- quartz-type GeO2(0001)/Ir(111) interface: r2SCAN+rVV10 (remark: this method failed a lab check: a work of adhesion's change between two substrates) interface separation energy 0.45 J m⁻², work of adhesion (capped at twice the metal surface energy) 0.45 J m⁻², equilibrium wetting angle θeq 148 °
- P42/mbc PdSe(001) on P4/nmm CaHBr(001): r2SCAN+rVV10 work of separation per unit area 0.36 J m⁻², shortest interatomic distance across the interface 2.68 angstrom, interfacial dipole 0.60 eV
- Sb2Se3(100) with a WN(10-10) overlayer: r2SCAN+rVV10 (remark: this method failed a lab check: work of separation) work of separation per unit area 0.334 J m⁻²
- Pmmn Cu3Al(100) on Pm-3m LaPb3(110): r2SCAN+rVV10 work of separation per unit area 1.85 J m⁻², shortest interatomic distance across the interface 2.66 angstrom, contact potential difference (CPD) 1.66 eV
- SiGe(110) with an InOF(100) overlayer: r2SCAN+rVV10 work of separation per unit area 2.05 J m⁻², shortest interatomic distance across the interface 1.66 angstrom, interfacial dipole 0.71 eV
- ScN(100) with a Pd13Te3(100) overlayer: r2SCAN+rVV10 (remark: this method failed a lab check: work of separation) work of separation per unit area 2.34 J m⁻²
- tetragonal ZrO2(101) with a TiSe2(0001) overlayer: r2SCAN+rVV10 (remark: this method failed a lab check: work of separation) work of separation per unit area 0.474 J m⁻²
- TbHg(110) with an Al(111) overlayer: r2SCAN+rVV10 work of separation per unit area 1.97 J m⁻², shortest interatomic distance across the interface 2.73 angstrom, contact potential difference (CPD) 0.344 eV
- I-42m Cu2ZnGeSe4(103) on Pnnm FeAs2(010): r2SCAN+rVV10 work of separation per unit area 0.90 J m⁻², shortest interatomic distance across the interface 2.34 angstrom, interfacial dipole -0.13 eV
- CaSc2O4(100) with a Li2O(111) overlayer: r2SCAN+rVV10 work of separation per unit area 0.952 J m⁻², shortest interatomic distance across the interface 1.84 angstrom, interfacial dipole -1.43 eV
- F-43m VFeSb(110) on Pna21 LiB3O5(100): r2SCAN+rVV10 work of separation per unit area 0.95 J m⁻², shortest interatomic distance across the interface 1.96 angstrom, interfacial dipole 1.25 eV
- Cmcm NbB(010) on F-43m GaAs(110): r2SCAN+rVV10 (remark: this method failed a lab check: work of separation) work of separation per unit area 3.03 J m⁻²
- InGaP2(001) [zincblende (100)] with a NdS2(100) overlayer: r2SCAN+rVV10 work of separation per unit area 1.01 J m⁻², shortest interatomic distance across the interface 2.57 angstrom, interfacial dipole -0.184 eV
- I4/mcm Fe2B(001) on P-1 HfZrO4(001) [baddeleyite (001)]: r2SCAN+rVV10 (remark: this method failed a lab check: work of separation) work of separation per unit area 2.06 J m⁻²
- BaCu2S2(001) with a ScGe2(010) overlayer: r2SCAN+rVV10 (remark: this method failed a lab check: work of separation) work of separation per unit area 1.89 J m⁻²
- NdGa2(10-11) with an In(101) overlayer: r2SCAN+rVV10 work of separation per unit area 1.64 J m⁻², shortest interatomic distance across the interface 2.70 angstrom, contact potential difference (CPD) 0.141 eV